Simulation summary

PBEsol gives LaPbO2Cl [P21/m] a volume of the unit cell (10 atoms) of 220.7 Å³.
PET-MAD (a learned potential that was trained on r²SCAN), at its own relaxed structure and not DFT's predicts that Lu1 Pd3 [Pm-3m] has a volume of the unit cell (4 atoms) of 66.52 Å³.
rev-vdW-DF2 predicts that S6 Sb1 Sc1 Sn2 [P1] has a volume of the unit cell (Z = 4) of 940.4 Å³ and a volume per atom of 23.51 Å³.
r²SCAN predicts that Al1 Au6 C1 V2 [P2/m] has a volume of the unit cell of 305.8 Å³ and a number of atoms in the cell of 20.
PBE predicts that Ga12 Ni1 Tb2 [P4/nbm] has a volume of the unit cell of 557.4 Å³ and a number of atoms in the cell of 30.
r²SCAN predicts that Co1 Ni1 [Pmma] has a volume of the unit cell of 42.52 Å³ and a number of atoms in the cell of 4.
vdW-DF3-opt1 gives Au3 S3 Se1 V1 [R3m] a volume of the unit cell (hexagonal axes) of 592.0 Å³ and a number of atoms in the cell of 24.
PBEsol predicts that Mo2 N5 W3 [Cm] has a volume of the unit cell of 200.7 Å³ and a number of formula units Z of 2.